First-principles data

InVO4 (010) (Cmcm) on Al4C3 (0001) (R-3m)
functional: r2SCAN+rVV10
interface separation energy: 1.12 J/m²
minimum atom–atom distance between film and substrate: 1.88 Å
interface dipole (ID): 2.59 eV

AgYTe2 (001) (P-42_1m) on C (100) (Fd-3m)
functional: r2SCAN+rVV10
interface separation energy: 1.09 J/m²
minimum atom–atom distance between film and substrate: 2.23 Å
interface dipole (ID): -1.02 eV

TaB2 (10-11) (P6/mmm) on ScTe (10-10) (P6_3/mmc)
functional: r2SCAN+rVV10
interface separation energy: 1.11 J/m²
minimum atom–atom distance between film and substrate: 2.32 Å
interfacial contact potential: 0.90 eV

Pm-3m VIr3(100) on I4/mmm Ba4Sb2O(001)
functional: r2SCAN+rVV10
remark: this method failed a lab check: work of separation
interface separation energy: 1.99 J/m²

I4/mcm Pt3Ge(101) on Fm-3m RbF(100)
functional: r2SCAN+rVV10
remark: this method failed a lab check: work of separation
interface separation energy: 0.504 J/m²

TiPtGe (100) (F-43m) on YCuO2 (11-22) (P6_3/mmc)
functional: r2SCAN+rVV10
interface separation energy: 2.40 J/m²
minimum atom–atom distance between film and substrate: 1.82 Å
interface dipole (ID): 1.06 eV

TmTl (100) (Pm-3m) on Cu3VSe4 (100) (P-43m)
functional: r2SCAN+rVV10
remark: this method failed a lab check: work of separation
interface separation energy: 2.33 J/m²

Fm-3m ScSb(100) on Pnma CaH2(001)
functional: r2SCAN+rVV10
remark: this method failed a lab check: work of separation
interface separation energy: 0.82 J/m²

TiSi2 (010) (Cmcm) on YSe (100) (Fm-3m)
functional: r2SCAN+rVV10
interface separation energy: 2.05 J/m²
minimum atom–atom distance between film and substrate: 2.78 Å
interfacial contact potential: 2.61 eV

BaTiO3 (100) (Amm2) on BaS (100) (Fm-3m)
functional: r2SCAN+rVV10
interface separation energy: 0.764 J/m²
minimum atom–atom distance between film and substrate: 2.35 Å
interface dipole (ID): 1.10 eV

CuGaSe2 (110) (I-42d) on BeTe (110) (F-43m)
functional: r2SCAN+rVV10
interface separation energy: 1.16 J/m²
minimum atom–atom distance between film and substrate: 2.21 Å
interface dipole (ID): 0.0608 eV

MoO2 (100) (P4_2/mnm) on Cu (110) (Fm-3m), lattice match 2
functional: r2SCAN+rVV10
interface separation energy: 1.19 J/m²
minimum atom–atom distance between film and substrate: 1.93 Å
interfacial contact potential: 1.75 eV

F-43m BAs(110) on F-43m AlAs(110)
functional: r2SCAN+rVV10
interface separation energy: 1.18 J/m²
minimum atom–atom distance between film and substrate: 2.14 Å
interface dipole (ID): 0.32 eV

CuZn (110)/MgO (001) stack
functional: r2SCAN+rVV10
remark: this method failed a lab check: a work of adhesion's change between two substrates
work of interfacial separation per unit area: 0.62 J/m²
work of adhesion (lesser of the work of separation and twice the metal surface energy): 0.62 J/m²
contact angle (CA): 128 °

P63/mmc WB2(0001) on R-3 CaSnF6(01-12)
functional: r2SCAN+rVV10
remark: this method failed a lab check: work of separation
interface separation energy: 1.72 J/m²

K2S3 (100) (Cmc2_1) on B (11-20) (R-3m)
functional: r2SCAN+rVV10
interface separation energy: 1.24 J/m²
minimum atom–atom distance between film and substrate: 1.81 Å
interface dipole (ID): 0.21 eV

InSe (0001) (P6_3/mmc) on AlAs (111)A (F-43m)
functional: r2SCAN+rVV10
interface separation energy: 0.42 J/m²
minimum atom–atom distance between film and substrate: 2.78 Å
interface dipole (ID): -0.44 eV

Fm-3m Ac(100) on Pm-3m SrZrO3(100)
functional: r2SCAN+rVV10
remark: this method failed a lab check: work of separation
interface separation energy: 1.62 J/m²

Fd-3m MgCu2(111) on P63/mmc Ru(0001)
functional: r2SCAN+rVV10
interface separation energy: 4.26 J/m²
minimum atom–atom distance between film and substrate: 2.57 Å
interfacial contact potential: -0.374 eV

Au (111) (Fm-3m) on PbSe (111) (Fm-3m)
functional: r2SCAN+rVV10
remark: this method failed a lab check: work of separation
interface separation energy: 0.639 J/m²

TiC (100) (Fm-3m) on Pt2B (0001) (P6_3/mmc)
functional: r2SCAN+rVV10
interface separation energy: 2.90 J/m²
minimum atom–atom distance between film and substrate: 2.15 Å
interfacial contact potential: -0.845 eV

IrGe (001) (Pnma) on ZrAl3 (001) (I4/mmm)
functional: r2SCAN+rVV10
interface separation energy: 2.99 J/m²
minimum atom–atom distance between film and substrate: 2.48 Å
interfacial contact potential: 0.45 eV

ScNbO4 (010) (P2/c) on HfZrO4 (001) (P2_1) [ferroelectric hafnia (100)]
functional: r2SCAN+rVV10
interface separation energy: 2.81 J/m²
minimum atom–atom distance between film and substrate: 2.13 Å
interface dipole (ID): -0.565 eV

GaP (110) (F-43m) on ZrCoBi (110) (F-43m)
functional: r2SCAN+rVV10
interface separation energy: 1.63 J/m²
minimum atom–atom distance between film and substrate: 2.24 Å
interface dipole (ID): 0.98 eV

Pm-3m NiAl(110) on P63/mmc MoS2(0001)
functional: r2SCAN+rVV10
remark: this method failed a lab check: work of separation
interface separation energy: 0.48 J/m²

Fm-3m PrN(100) on R-3c Al2O3(11-23)
functional: r2SCAN+rVV10
interface separation energy: 2.17 J/m²
minimum atom–atom distance between film and substrate: 1.83 Å
interface dipole (ID): -0.788 eV

TaN (100) (Fm-3m) on LiOH (001) (P4/nmm)
functional: r2SCAN+rVV10
remark: this method failed a lab check: work of separation
interface separation energy: 0.531 J/m²

Ca2SnO4 (111) (Pbam) on CuGaSe2 (101) (I-42d)
functional: r2SCAN+rVV10
interface separation energy: 0.992 J/m²
minimum atom–atom distance between film and substrate: 1.87 Å
interface dipole (ID): -2.02 eV

Pb (111)/diamond-type C (111) stack
functional: r2SCAN+rVV10
remark: this method failed its lab check
work of interfacial separation per unit area: 0.58 J/m²
work of adhesion (lesser of the work of separation and twice the metal surface energy): 0.58 J/m²
contact angle (CA): 76 °
lab value: Pb on C (graphite): work of adhesion 0.075 J/m² (liquid metal, contact angle)

Pt2Ge3 (100) (Pnma) on Tl2O (0001) (R-3m)
functional: r2SCAN+rVV10
remark: this method failed a lab check: work of separation
interface separation energy: 1.33 J/m²

TbMg (100) (Pm-3m) on MoO3 (100) (Pnma)
functional: r2SCAN+rVV10
remark: this method failed a lab check: work of separation
interface separation energy: 5.85 J/m²

YGa2 (10-11) (P6/mmm) on K3Bi (10-10) (P6_3/mmc)
functional: r2SCAN+rVV10
remark: this method failed a lab check: work of separation
interface separation energy: 0.656 J/m²